{"formula": "Bi3(O2)(PO4)3", "sg": "C2", "xc": "r2SCAN meta-GGA", "depth of the opposite-spin VBM below the overall VBM [eV]": 0.16, "opposite-spin CBM relative to the overall CBM [eV]": 1.79}
{"formula": "tetragonal La2MgCoTe", "sg": "P4/mmm", "xc": "r²SCAN+rVV10", "magnetization M [μ_B/atom]": 0.00}
{"formula": "non-crystalline Si35.2Ca4.8O29.4N30.6", "xc": "r²SCAN+rVV10", "remark": "a learned potential made the glass; this method failed its lab check; its conductivities tend to be low", "Allen-Feldman thermal conductivity at 600 K [W/(m K)]": 1.29}
{"formula": "monoclinic AgGaSeS", "sg": "Cc", "xc": "r2SCAN meta-GGA", "largest ωLO among the polar modes [cm-1]": 374}
{"formula": "non-crystalline In2O3", "case": "Se incorporated on the In site (Se_In)", "xc": "HSE06 hybrid DFT", "remark": "this method missed its lab check; a learned potential made the glass; only 2 of 6 sites gave a value", "standard deviation over sites of the vertical charge transition level above the VBM, charge +1 to +2 [eV]": 0.08}
{"formula": "monoclinic Ga6As5Sb", "sg": "Pm", "case": "Al incorporated on the Ga sublattice (Al_Ga) (site 2 of 6), 1 in every 24 substituted", "xc": "PBEsol+D3(BJ)", "remark": "doubtful: it includes the strain energy of another functional's geometry", "energy of substitution [eV]": -0.17}
{"formula": "orthorhombic MgCoP", "sg": "Pnma", "xc": "r2SCAN meta-GGA", "main component Vzz of the EFG tensor at Mg [×10²¹ V/m²]": -0.73, "EFG asymmetry parameter η at the Mg site": 0.33, "modulus of the magnesium nuclear quadrupole coupling e²Qq/h [MHz]": 3.52, "highest ν_NQR(Mg) [MHz]": 1.03, "main component Vzz of the EFG tensor at Co [×10²¹ V/m²]": 5.21, "EFG asymmetry parameter η at the Co site": 0.70}
{"formula": "tetragonal ThOTe", "sg": "P4/nmm", "case": "temperature: 600 K", "xc": "r²SCAN+rVV10", "lattice contribution to the thermal conductivity parallel to a [W/(m K)]": 3.3, "κL,b [W/(m K)]": 3.3, "phonon thermal conductivity parallel to c [W/(m K)]": 1.2}
{"formula": "tetragonal Y5Rh2Ag", "sg": "I4/mcm", "xc": "r2SCAN meta-GGA", "remark": "metallic, and in good metals electrons carry most of the heat", "B/G": 3.78, "speed of sound (longitudinal) [km s⁻¹]": 3.71, "S-wave velocity VS [km s⁻¹]": 1.64, "average sound velocity [km s⁻¹]": 1.85, "T_Debye [K]": 189, "minimum lattice thermal conductivity [W/(m K)]": 0.46}
{"formula": "RbK2H2F", "sg": "I4/mmm", "xc": "TM", "heat of formation [eV per atom]": -1.07}
{"formula": "monoclinic InSbS2Se", "sg": "P2_1/m", "case": "2D sheet, 1L", "xc": "HSE06+D3", "cleavage energy [J/m2]": 0.34}
{"formula": "rhombohedral GeAs3", "sg": "R-3m", "xc": "r²SCAN+rVV10", "single-layer strain on separation from the parent crystal [%]": -1.5, "interlayer spacing in the crystal [angstrom]": 3.54, "shortest interlayer contact [angstrom]": 3.08}
{"formula": "tetragonal La2MgAu4Si3", "sg": "P-4m2", "xc": "r2SCAN meta-GGA", "La 5d orbital occupancy per atom": 2.3, "centre of gravity of the occupied La 5d states with respect to the Fermi energy [eV]": -2.59, "La 4f orbital occupancy per atom": 0.2, "centre of gravity of the occupied La 4f states with respect to the Fermi energy [eV]": -2.08, "Au 5d orbital occupancy per atom": 9.6, "centre of gravity of the occupied Au 5d states with respect to the Fermi energy [eV]": -5.48}
{"formula": "Rb2KEuI6", "sg": "C2/m", "xc": "r²SCAN+rVV10", "calculated band-gap energy [eV]": 0.00}
{"formula": "cubic Rh3VS4", "sg": "P-43m", "case": "temperature: 600 K", "xc": "r2SCAN meta-GGA", "frequency ω at which the normalized cumulative κL of 100 nm grains reaches 50% [cm-1]": 41, "frequency ω at which the normalized cumulative κL of 100 nm grains reaches 90% [cm-1]": 141}
{"formula": "orthorhombic BiSbSe3", "sg": "Pnma", "xc": "r²SCAN+rVV10", "B/G": 1.95, "speed of sound (longitudinal) [km s⁻¹]": 2.74, "S-wave velocity VS [km s⁻¹]": 1.51, "average sound velocity [km s⁻¹]": 1.69, "T_Debye [K]": 165, "minimum lattice thermal conductivity [W/(m K)]": 0.35}
{"formula": "AlSc2Hf", "sg": "P4/mmm", "xc": "r2SCAN meta-GGA", "phonon contribution to the basal-plane electrical resistivity at room temperature [uOhm cm]": 37.42, "c-axis resistivity due to electron-phonon scattering at room temperature [uOhm cm]": 67.42, "electron-phonon coupling constant λ": 0.490, "electron mean free path at room temperature [nm]": 3.409}
{"formula": "monoclinic CaOCl", "sg": "C2/m", "xc": "PET-MAD-S 1.6 (machine-learned potential)", "lowest q = 0 optical phonon frequency ν_opt (minus sign if imaginary) [cm-1]": 81.37, "Tr(κL)/3 at room temperature [W/(m K)]": 3.366, "directionally averaged lattice thermal conductivity at room temperature without isotope scattering [W/(m K)]": 3.393}
{"formula": "orthorhombic ordered EuGe0.75Si0.25", "sg": "Pmm2", "xc": "r2SCAN meta-GGA", "product of resistivity and electron mean free path along the least favourable axis [×10⁻¹⁶ Ω m²]": 41.1, "transport spin polarization [%]": 9}
{"formula": "orthorhombic Zr2Te", "sg": "Pnma", "xc": "r2SCAN meta-GGA", "single-crystal elastic constant C44 [GPa]": 64.2, "single-crystal elastic constant C55 [GPa]": 51.5, "single-crystal elastic constant C66 [GPa]": 72.3}
{"formula": "tetragonal YPd2Ag", "sg": "P4/mmm", "xc": "r2SCAN meta-GGA", "main component Vzz of the EFG tensor at Ag [×10²¹ V/m²]": -6.42, "EFG asymmetry parameter η at the Ag site": 0.00}
{"formula": "tetragonal ScCu4Si2", "sg": "P4_2/mnm", "xc": "r2SCAN meta-GGA", "modulus of the copper nuclear quadrupole coupling e²Qq/h [MHz]": 4.40, "highest ν_NQR(Cu) [MHz]": 2.26, "main component Vzz of the EFG tensor at Si [×10²¹ V/m²]": 1.52, "EFG asymmetry parameter η at the Si site": 0.81}
{"formula": "Ga2SnBi2", "sg": "P4/mbm", "case": "119Sn Mössbauer spectrum", "xc": "r²SCAN+rVV10", "tin isomer shift referenced to SnO2 or CaSnO3 [mm/s]": 2.86, "ΔEQ(Sn) [mm/s]": 0.56, "main component Vzz of the EFG tensor at Sn [×10²¹ V/m²]": -6.73, "EFG asymmetry parameter η at the Sn site": 0.00}
{"formula": "triclinic HfTe2I2", "sg": "P-1", "xc": "PET-MAD-S 1.6+D3(BJ) (machine-learned potential)", "heat of formation [eV per atom]": -0.92}
{"formula": "trigonal CdUTiO6", "sg": "P-31c", "xc": "r²SCAN shifted to the HSE06 gap", "direct absorption onset at α = 1 μm⁻¹ [eV]": 3.88, "calculated blueshift of the absorption onset from the bandgap [eV]": 0.08, "direct absorption onset at α = 10 μm⁻¹ [eV]": 4.57, "α_direct at λ = 589 nm [per μm]": 0.00, "ideal solar cell efficiency for a 0.5 μm thick absorber with direct absorption only [%]": 0.1}
{"formula": "La2Ni4AlP3", "sg": "P-4m2", "xc": "r2SCAN meta-GGA", "unscreened Drude plasma energy [eV]": 3.77, "smallest eigenvalue of the unscreened plasma frequency tensor [eV]": 3.01, "lowest plasmon energy [eV]": 15.93, "opaque-surface solar absorptance α_sol [%]": 50, "fraction of daylight transmitted by a 10-nm-thick film [%]": 32, "width of the photon-energy range with hyperbolic dispersion [eV]": 0.00}
{"formula": "CoTaTe2", "sg": "P21/c", "xc": "r²SCAN+rVV10", "B0 [GPa]": 41}
{"formula": "NaAgCrCl6", "sg": "C2", "xc": "r²SCAN+U", "largest sphere-integrated spin magnetic moment [μB]": 2.70}
{"formula": "monoclinic HfS3(001)/orthorhombic Pb3O4(100) stack", "xc": "r²SCAN+rVV10", "interfacial work of separation [J/m2]": 0.335, "minimum distance across the interface d_min [angstrom]": 3.06, "interface dipole [eV]": -0.0573}
{"formula": "MgCoP2O7", "sg": "P-1", "xc": "r²SCAN+U", "largest sphere-integrated spin magnetic moment [μB]": 2.57}
{"formula": "Bi3SbSe2Te4", "sg": "R3m", "case": "+1.5% uniaxial strain along [1-100]", "xc": "r²SCAN+D3(BJ)", "lowest q = 0 optical phonon frequency ν_opt (minus sign if imaginary) [cm-1]": 15.84}
{"formula": "P-4m2 AlInP2(112) [zincblende (110)] on F-43m BeTe(110)", "xc": "r²SCAN+rVV10 with HSE06 band edges", "remark": "not checked against measurements", "valence band discontinuity ΔEv (positive if higher in AlInP2) [eV]": -0.41, "conduction band discontinuity ΔEc (positive if higher in AlInP2) [eV]": -0.60}